Simulation summary

Compound; Symmetry; Functional; Im ε_inter at ħω = 3 eV; Im ε_inter at ħω = 5 eV
tetragonal In2 Mg1 Sc2; P4/mbm; r²SCAN; 8.4; 10